First-principles data

Compound & Symmetry & Functional & Result \\
\hline
Ba6PdAg2Au & P21/c & DFT (r2SCAN) & Ba 5d projected DOS at the Fermi level (states/eV per Ba atom) 0.72; Pd 4d projected DOS at the Fermi level (states/eV per Pd atom) 0.057; Ag 4d projected DOS at the Fermi level (states/eV per Ag atom) 0.016; Au 5d projected DOS at the Fermi level (states/eV per Au atom) 0.026 \\
monoclinic ordered Sr$_{1.5}$Ca$_{0.5}$Pt & C2/m & DFT (r2SCAN) & Sr 4d projected DOS at the Fermi level (states/eV per Sr atom) 0.31; Ca 3d projected DOS at the Fermi level (states/eV per Ca atom) 0.20; Pt 5d projected DOS at the Fermi level (states/eV per Pt atom) 0.047 \\
orthorhombic Ag$_{4}$Au$_{4}$In$_{3}$ & Immm & DFT (r2SCAN) & Ag 4d projected DOS at the Fermi level (states/eV per Ag atom) 0.048; Au 5d projected DOS at the Fermi level (states/eV per Au atom) 0.075; In 5s projected DOS at the Fermi level (states/eV per In atom) 0.18; In 5p projected DOS at the Fermi level (states/eV per In atom) 0.33 \\
orthorhombic Mg$_{2}$Ag$_{5}$In$_{2}$ & Amm2 & DFT (r2SCAN) & Ag 4d projected DOS at the Fermi level (states/eV per Ag atom) 0.026; In 5s projected DOS at the Fermi level (states/eV per In atom) 0.050; In 5p projected DOS at the Fermi level (states/eV per In atom) 0.33 \\
monoclinic LaGa$_{2}$Al$_{3}$ & C2/m & DFT (r2SCAN) & La 5d projected DOS at the Fermi level (states/eV per La atom) 0.57; La 4f projected DOS at the Fermi level (states/eV per La atom) 0.11; Ga 4s projected DOS at the Fermi level (states/eV per Ga atom) 0.046; Ga 4p projected DOS at the Fermi level (states/eV per Ga atom) 0.21; Al 3p projected DOS at the Fermi level (states/eV per Al atom) 0.22 \\
tetragonal PdCu$_{3}$ & I4/mmm & DFT (r2SCAN) & Pd 4d projected DOS at the Fermi level (states/eV per Pd atom) 0.21; Cu 3d projected DOS at the Fermi level (states/eV per Cu atom) 0.12 \\
tetragonal Hf$_{3}$Ir$_{5}$B$_{2}$ & P4/mbm & DFT (r2SCAN) & Hf 5d projected DOS at the Fermi level (states/eV per Hf atom) 0.23; Ir 5d projected DOS at the Fermi level (states/eV per Ir atom) 0.21; B 2p projected DOS at the Fermi level (states/eV per B atom) 0.14 \\
tetragonal ZrCo$_{2}$SiB & I4mm & DFT (r2SCAN) & Zr 4d projected DOS at the Fermi level (states/eV per Zr atom) 0.70; Co 3d projected DOS at the Fermi level (states/eV per Co atom) 0.65; Si 3p projected DOS at the Fermi level (states/eV per Si atom) 0.20; B 2p projected DOS at the Fermi level (states/eV per B atom) 0.10 \\
Tl2UTe3O12 & R-3m & DFT (r2SCAN) & O 2p projected DOS at the Fermi level (states/eV per O atom) 0.048 \\
orthorhombic ZrZnGa & Pnma & DFT (r2SCAN) & Zr 4d projected DOS at the Fermi level (states/eV per Zr atom) 0.72; Zn 3d projected DOS at the Fermi level (states/eV per Zn atom) 0.013; Ga 4s projected DOS at the Fermi level (states/eV per Ga atom) 0.006; Ga 4p projected DOS at the Fermi level (states/eV per Ga atom) 0.11 \\
Pd5Cu2 & C2/c & DFT (r2SCAN) & Pd 4d projected DOS at the Fermi level (states/eV per Pd atom) 1.19; Cu 3d projected DOS at the Fermi level (states/eV per Cu atom) 0.35 \\
La3Mg4Ni4 & Immm & DFT (r2SCAN) & La 5d projected DOS at the Fermi level (states/eV per La atom) 0.86; La 4f projected DOS at the Fermi level (states/eV per La atom) 0.089; Ni 3d projected DOS at the Fermi level (states/eV per Ni atom) 0.31 \\
cubic NbNi$_{4}$Zn & F-43m & DFT (r2SCAN) & Nb 4d projected DOS at the Fermi level (states/eV per Nb atom) 0.81; Ni 3d projected DOS at the Fermi level (states/eV per Ni atom) 0.65; Zn 3d projected DOS at the Fermi level (states/eV per Zn atom) 0.011 \\
SrCa3Ru2O8 & Iba2 & DFT (r2SCAN) & Sr 4d projected DOS at the Fermi level (states/eV per Sr atom) 0.021; Ca 3d projected DOS at the Fermi level (states/eV per Ca atom) 0.022; Ru 4d projected DOS at the Fermi level (states/eV per Ru atom) 0.90; O 2p projected DOS at the Fermi level (states/eV per O atom) 0.090 \\
SrLa2Zn6 & P6/mmm & DFT (r2SCAN) & Sr 4d projected DOS at the Fermi level (states/eV per Sr atom) 0.89; La 5d projected DOS at the Fermi level (states/eV per La atom) 1.56; La 4f projected DOS at the Fermi level (states/eV per La atom) 0.16; Zn 3d projected DOS at the Fermi level (states/eV per Zn atom) 0.009 \\
cubic ScTaRuIr & F-43m & DFT (r2SCAN) & Sc 3d projected DOS at the Fermi level (states/eV per Sc atom) 0.36; Ta 5d projected DOS at the Fermi level (states/eV per Ta atom) 0.75; Ru 4d projected DOS at the Fermi level (states/eV per Ru atom) 0.61; Ir 5d projected DOS at the Fermi level (states/eV per Ir atom) 0.53 \\
tetragonal U$_{2}$RuGa$_{8}$ & P4/mmm & DFT (r2SCAN) & U 6d projected DOS at the Fermi level (states/eV per U atom) 0.29; U 5f projected DOS at the Fermi level (states/eV per U atom) 0.77; Ru 4d projected DOS at the Fermi level (states/eV per Ru atom) 0.40; Ga 4s projected DOS at the Fermi level (states/eV per Ga atom) 0.018; Ga 4p projected DOS at the Fermi level (states/eV per Ga atom) 0.14 \\
monoclinic Na$_{3}$Mn$_{2}$PuSe$_{6}$ & C2/m & DFT (r2SCAN) & Mn 3d projected DOS at the Fermi level (states/eV per Mn atom) 0.33; Pu 6d projected DOS at the Fermi level (states/eV per Pu atom) 0.059; Pu 5f projected DOS at the Fermi level (states/eV per Pu atom) 0.38; Se 4p projected DOS at the Fermi level (states/eV per Se atom) 0.36 \\
orthorhombic Y$_{4}$SbS$_{2}$ & Cmcm & DFT (r2SCAN) & Y 4d projected DOS at the Fermi level (states/eV per Y atom) 0.48; Sb 5s projected DOS at the Fermi level (states/eV per Sb atom) 0.003; Sb 5p projected DOS at the Fermi level (states/eV per Sb atom) 0.037; S 3p projected DOS at the Fermi level (states/eV per S atom) 0.037 \\
orthorhombic Y$_{3}$SbTe$_{2}$ & Immm & r²SCAN+rVV10 & Y 4d projected DOS at the Fermi level (states/eV per Y atom) 0.79; Sb 5s projected DOS at the Fermi level (states/eV per Sb atom) 0.005; Sb 5p projected DOS at the Fermi level (states/eV per Sb atom) 0.083; Te 5s projected DOS at the Fermi level (states/eV per Te atom) 0.007; Te 5p projected DOS at the Fermi level (states/eV per Te atom) 0.076 \\
orthorhombic CaFeO$_{3}$ & Pnma & r²SCAN+U & Ca 3d projected DOS at the Fermi level (states/eV per Ca atom) 0.005; Fe 3d projected DOS at the Fermi level (states/eV per Fe atom) 0.12; O 2p projected DOS at the Fermi level (states/eV per O atom) 0.14 \\
tetragonal TaRu & - & DFT (r2SCAN) & Ta 5d projected DOS at the Fermi level (states/eV per Ta atom) 0.95; Ru 4d projected DOS at the Fermi level (states/eV per Ru atom) 0.70 \\
orthorhombic Ti$_{3}$V$_{2}$Ga$_{3}$ & Immm & DFT (r2SCAN) & Ti 3d projected DOS at the Fermi level (states/eV per Ti atom) 0.72; V 3d projected DOS at the Fermi level (states/eV per V atom) 0.68; Ga 4s projected DOS at the Fermi level (states/eV per Ga atom) 0.008; Ga 4p projected DOS at the Fermi level (states/eV per Ga atom) 0.11 \\
BaAg2As2 & I4/mmm & DFT (r2SCAN) & Ba 5d projected DOS at the Fermi level (states/eV per Ba atom) 0.34; Ag 4d projected DOS at the Fermi level (states/eV per Ag atom) 0.047; As 4s projected DOS at the Fermi level (states/eV per As atom) 0.060; As 4p projected DOS at the Fermi level (states/eV per As atom) 0.40 \\